Within r²SCAN+rVV10, InHgSI (P3m1) is found to have an electron effective mass m* of 0.17 m0. A hafnium-for-gallium substitution in zinc-blende GaAs was studied in DD-RSH-CAM, where its zero-phonon energy for hole capture at a centre of charge 0 equals 1.37 eV, its relaxation energy E_rel (hole capture, initial charge 0) equals 0.12 eV, its mean phonon energy of the q → q + 1 hole-capture transition with q = 0 equals 24 meV, its S (Huang–Rhys, lower bound) for h⁺ capture at q = 0 equals 4.9, its classical activation energy for non-radiative capture of a hole by the defect with charge 0 equals 3.32 eV and its PL peak position for radiative hole capture by the 0 charge state equals 1.25 eV. BaIr2P2 (P3221) was studied in r²SCAN with spin–orbit coupling, where its spin splitting of the valence band equals 93 meV and its CB spin splitting equals 150 meV. Within r²SCAN+rVV10, NH4GaF4 (I4/mcm) is found to have a nearest-neighbour N–H distance of 1.02 Å and a nearest-neighbour Ga–F distance of 1.84 Å.